[r²SCAN+rVV10] cubic CuCl(110)/orthorhombic LaCrO3(001) interface: separation work = 1.23 J/m^2, shortest interatomic distance across the interface = 1.84 Å, interface dipole Δ = 0.444 eV
[r²SCAN+rVV10] pyrite-type RuSe2(100)/orthorhombic MoO3(100) interface: separation work = 0.32 J/m^2, shortest interatomic distance across the interface = 2.20 Å, interface dipole Δ = -1.55 eV
[r²SCAN+rVV10] tetragonal BiOCl(001)/cubic Si(100) interface: separation work = 0.253 J/m^2, shortest interatomic distance across the interface = 2.74 Å, interface dipole Δ = -0.909 eV
[r²SCAN+rVV10] Au(111)/YVO4(100) (zircon structure) stack (remark: this method failed a lab check: a work of adhesion's change between two substrates): ideal work of separation (W_sep) = 0.570 J/m^2, metal–substrate work of adhesion Wa (not exceeding 2σ_metal) = 0.575 J/m^2, wetting angle θ = 122 degrees
[r²SCAN+rVV10] V(110) on V-ended V2AlC(0001) (211 MAX structure): ideal work of separation (W_sep) = 5.72 J/m^2, metal–substrate work of adhesion Wa (not exceeding 2σ_metal) = 5.72 J/m^2, wetting angle θ = 17.2 degrees, metal–substrate distance = 2.18 Å
[r²SCAN+rVV10] α-V3S(110)/rhombohedral CuInO2(01-12) interface (remark: this method failed a lab check: work of separation): separation work = 1.57 J/m^2
[r²SCAN+rVV10] cubic BaS(100)/tetragonal CdZnTe2(100) [zincblende (110)] interface, fit 2: separation work = 0.349 J/m^2, shortest interatomic distance across the interface = 2.69 Å, interface dipole Δ = -1.51 eV
[r²SCAN+rVV10] fcc Pt(100)/B2 YAg(100) interface, fit 3: separation work = 5.18 J/m^2, shortest interatomic distance across the interface = 2.59 Å, Φ(Pt) − Φ(YAg) = 2.42 eV